Calculated properties

Within HSE06 with spin–orbit coupling, electrons in K2ZnBr4 (P21) is found to have a peak τ-scaled power factor σS²/τ at 300 K of 2.5 ×10¹⁰ W/(m K² s), a peak τ-scaled power factor σS²/τ at 600 K of 6.9 ×10¹⁰ W/(m K² s) and a peak τ-scaled power factor σS²/τ at 900 K of 12 ×10¹⁰ W/(m K² s).

the (201̄) PtMn₂S₆ surface (C2/m, monoclinic) (outermost layer 3 S, subsurface Mn₂Pt, from the bulk band edges) was studied in hybrid DFT (HSE06), where its surface electron affinity (EA) equals 5.27 eV.

Within PET-OMAD-S (machine-learned potential), WRu₃O₈ (Immm, orthorhombic) is found to have a VRH shear modulus G of 93.40 GPa, a Hill Young's modulus EH of 249.9 GPa, a highest Gamma-point phonon wavenumber of the calculated cell of 803.1 cm⁻¹, a Poisson's ratio (Hill) of 0.338, a polycrystalline P-wave velocity of 6.898 km s⁻¹ and a vt (polycrystal) of 3.415 km s⁻¹.

Zr on In's site in In2S3 (R-3c) was studied in DD-RSH-CAM (remark: further charges may be stable), where its ε(+/0) − Ev equals 1.57 eV and its Ec − ε(+/0) equals 0.00 eV.

In₃BAs₃Sb (Pmm2, orthorhombic) was studied in DFT (PBEsol) (remark: without LO-TO splitting), where its highest optical phonon frequency at Γ equals 536 cm⁻¹.

CuAu-ordered InAlAs2 (P-4m2) was studied in hybrid DFT (HSE06), where its phonon thermal conductivity along a at 300 K from the BTE with HSE06 force constants equals 28.59 W m⁻¹ K⁻¹, its HSE06 phonon thermal conductivity in the b direction at 300 K from Boltzmann transport theory equals 28.59 W m⁻¹ K⁻¹, its c-axis κl at T = 300 K obtained by solving the BTE at the HSE06 level equals 21.27 W m⁻¹ K⁻¹, its thermal-conductivity-weighted median phonon mean free path at 300 K from HSE06 BTE calculations equals 220.5 nm, its HSE06-BTE average κ_lat at 300 K with no isotope scattering equals 26.22 W m⁻¹ K⁻¹ and its relative weight of the four-phonon channel in the scattering of phonons that carry heat, from HSE06-based Boltzmann transport at 300 K equals 13.0 %.

Within DFT (r2SCAN), Ru₂Y₃Ge₃ (Cmcm, orthorhombic) is found to have an optical dielectric constant (real part, 633 nm) of 4.3 and an ε2 at 633 nm of 14.

Sn(BF4)2 (C2/m) was studied in r2SCAN+rVV10, where its electron effective mass me* at 17° to [101̄] equals 1.2 m0, its me*[010] equals 1.2 m0 and its electron effective mass me* at 9° to [101] equals 1.8 m0.

Within r2SCAN+rVV10, BiRbS₂ (R3m, rhombohedral) is found to have a conduction-band density-of-states effective mass of 0.35 m0, a 300 K effective density of conduction-band states NC of 5.1e+18 cm⁻³, a ΔE to next CB of 1.48 eV, a hole effective mass of 1.8 m0, a m*_DOS,h of 11 m0 and a VB effective density of states at 300 K of 9.7e+20 cm⁻³.

Within r2SCAN+U, TaNiCu₂O₆ (P1, triclinic) is found to have a magnetic moment at the Ni site of 1.65 μ_B.

A15 Cr₃Ge (uniaxial strain ε = +0.5% along [111]) was studied in DFT (PBEsol), where its density of states within about 0.2 eV of the Fermi energy equals 0.752 states/eV per atom, its total energy per atom referenced to zero strain equals 0.234 meV per atom and its longitudinal stress in uniaxial tension (+) or compression (−) equals 1.682 GPa.

Within r2SCAN+rVV10, the (11-20) surface of InGaS3 (R3m) is found to have a surface ionisation energy of 6.57 eV.